DFT results

(110) KVCl₆ surface [F-43m], 6.8 Å thick film
functional: DFT-PBEsol
surface ionization energy: 7.09 eV

(110) Ba₃ZnN₂O surface [P4/mmm], 14.4 Å thick film
functional: WC
surface ionization energy: 2.44 eV

(110) Sr₆Co(CN₂)₂N₃ surface [P2₁2₁2], Sr termination above N, from the bulk band edges
functional: DFT-HSE06
remark: The ionisation energy lies outside the usual range, so it may be wrong
surface ionization energy: 2.68 eV

(100) BaFe₂Se₃ surface [Pm], Se termination above Ba, Se and 2 Fe, from the bulk band edges
functional: r²SCAN+rVV10
surface ionization energy: 4.83 eV

(100) KAgSe surface [P4/nmm], 8.9 Å thick film
functional: HSEsol
surface ionization energy: 4.04 eV

CuAu-ordered Ga2SbAs [P-4m2], (100) surface, ending in GaSb over GaAs, from the bulk band edges
functional: r²SCAN+rVV10
surface ionization energy: 4.80 eV

defect chalcopyrite ZnGa2S4 [I-4], (100) surface, ending in half a plane of S over ZnGa2, from the bulk band edges
functional: DFT-r2SCAN
surface ionization energy: 7.38 eV

(110) MgAl₂SiN₄ surface [I-42m], MgSiN₂ termination above N, from the bulk band edges
functional: DFT-HSE06
surface ionization energy: 6.26 eV

SrBeF4 [P21/c], (010) surface, ending in SrF over F, from the bulk band edges
functional: DFT-HSE06
surface ionization energy: 8.99 eV

(11-20) Ba₂AuN surface [R-3m], 14.0 Å thick film
functional: DFT-r2SCAN
surface ionization energy: 2.58 eV

Ag3AsSe3 [R3c], (11-20) surface, ending in Ag over AgSe, from the bulk band edges
functional: DFT-r2SCAN
surface ionization energy: 4.82 eV

(011) SrLaGaS₄ surface [P2₁/m], S termination above Sr, from the bulk band edges
functional: DFT-HSE06
surface ionization energy: 5.36 eV